Calculated properties

HSE run on cubic PbF2 finished: lattice parameter a = 5.952 Å; vs experimental value: a = 5.93 Å (β, fluorite, 298 K)
Stillinger-Weber (force field) run on HgZnTe2 [P-4m2], +1.5% biaxial strain in the (001) plane finished: average volume per atom = 31.3 Å3/atom
HSE run on thortveitite-type In2Ge2O7 [C2/m] finished: theoretical Eg = 3.90 eV; vs experimental value: band gap = 4.43 eV
r2SCAN+rVV10 run on Sr5Sn2P6 [Pbam] finished: average volume per atom = 26.7 Å3/atom
r2SCAN+rVV10 run on triclinic C6H22BiCl6N3O [P-1] finished: E_hull = 52 meV per atom, cohesion energy = 3.76 eV/atom, crystallographic density Dx = 2.25 g/cm3, formation enthalpy with spin-orbit coupling = -0.537 eV/atom
r²SCAN run on monoclinic CoMgLa2 [C2/m] finished: electronic density of states at the Fermi level N(EF) = 0.79 per eV per atom
r²SCAN run on cubic PbYb3O [Pm-3m] (remark: metallic, and in good metals electrons carry most of the heat) finished: Pugh's ratio B/G = 1.35, longitudinal sound velocity vL = 3.42 km s⁻¹, vt = 2.09 km s⁻¹, average sound velocity = 2.31 km s⁻¹, characteristic Debye temperature Θ = 245 K, minimum lattice thermal conductivity = 0.54 W m⁻¹ K⁻¹
r²SCAN run on monoclinic Hf2Sb3Te [Cm] finished: formation energy from the elements = -0.57 eV/atom
GGA-PBEsol run on tetragonal Ni2HfSi2 [I4/mmm], Ru at the Hf position (RuHf), 1-in-5 replacement finished: energy of substitution = 2.98 eV
r2SCAN+rVV10 run on Pnma Ni2Si(001) on I4/mmm Ca4Bi2O(001), fit 2 finished: shortest distance across the interface = 2.59 Å, interface dipole barrier = 1.01 eV
r2SCAN+rVV10 run on BaS [Pm-3m] finished: elastic stiffness constant C11 = 129 GPa, elastic stiffness constant C12 = 13.8 GPa, elastic stiffness constant C44 = 15.2 GPa
r²SCAN run on InAl3P4 [P-43m], at 600 K finished: lattice contribution to the thermal conductivity = 15 W m⁻¹ K⁻¹, lattice contribution to thermal conductivity in the isotopically pure limit = 15 W m⁻¹ K⁻¹, phonon thermal conductivity for a grain size of 100 nm = 8.3 W m⁻¹ K⁻¹, phonon thermal diffusivity = 8.5 mm²/s, CV per unit volume = 1.82 MJ/(m³ K), heat-capacity-weighted anharmonic phonon linewidth as a percentage of frequency = 0.96
r²SCAN run on trigonal Sn2AgNi [P-3m1] finished: hyperbolic window width = 0.00 eV, mean interband ε″ (800–2500 nm) = 36
r²SCAN run on C14 Mn2Ta, (10-10)-oriented surface, terminated by a half-occupied layer of Mn over 2 Mn and 2 Ta finished: direction-averaged surface stress (tensile positive) = 2.2 N/m
r2SCAN+rVV10 run on trigonal CrPoBr [P3m1] finished: total magnetic moment per atom = 1.00 μB/atom
r²SCAN run on orthorhombic Pb13Ga2Y5 [Pmm2] finished: bulk modulus B = 51 GPa
r²SCAN run on orthorhombic PdAgO2 [Pmmm] finished: formation energy from the elements = -0.40 eV/atom
r2SCAN+U run on orthorhombic GaFeCaO4 [Cmcm], for T = 300 K finished: intragrain lattice thermal conductivity along a for a grain size of 100 nm = 9.1 W m⁻¹ K⁻¹, phonon thermal conductivity in the b direction inside one 100 nm grain = 7.0 W m⁻¹ K⁻¹, lattice thermal conductivity along the c axis within a single 100 nm grain = 20 W m⁻¹ K⁻¹
r²SCAN run on orthorhombic Ba3H5Br [Cmcm] finished: me* along c = 0.57 m₀, electron mass parallel to the a-axis = 0.62 m₀, electron effective mass along [010] = 0.71 m₀
r²SCAN run on KMnO4 [Pnma] finished: electron mass parallel to the a-axis = 5.3 m₀, electron effective mass along [010] = 9.2 m₀, me* along c = 10 m₀
optB88-vdW run on tetragonal SnPtRuSc [I-4m2] finished: DOS within ~0.2 eV of EF = 0.270 states/eV per atom, average Fermi velocity = 7.197 10⁵ m/s
r2SCAN+rVV10 run on rhombohedral BiAgP2Se6 [R-3] finished: E_hull = 0.0 meV per atom, cohesion energy = 3.14 eV/atom, crystallographic density Dx = 5.52 g/cm3, formation enthalpy with spin-orbit coupling = -0.210 eV/atom
r2SCAN with HSE06 band edges run on half-Heusler RuNbSb [F-43m], N at the Sb position (NSb) finished: (0/−) acceptor level above the valence band = 0.73 eV, (0/−) acceptor level below the conduction band = 0.29 eV
r2SCAN+rVV10 run on trigonal TeS2 [P-3m1] finished: E_hull = 85 meV per atom, cohesion energy = 2.80 eV/atom, crystallographic density Dx = 4.32 g/cm3, formation enthalpy with spin-orbit coupling = 0.100 eV/atom